Calculated properties

| crystal | space group | method | remark | result |
|---|---|---|---|---|
| Co7 P25 | R-3 | DFT-r2SCAN | - | total spin moment 0.00 μB per formula unit |
| V2AlSn2 | Cmce | DFT-PBE | - | total magnetic moment 0.00 μB per formula unit |
| Co1 Ge6 Y2 | Amm2 | DFT-r2SCAN | - | magnetic moment 0.00 μB/formula unit |
| As2 Cu2 U1 | P-3m1 | HSE12s | other calculations of this phase find no net moment | total spin moment 2.0 μB/formula unit |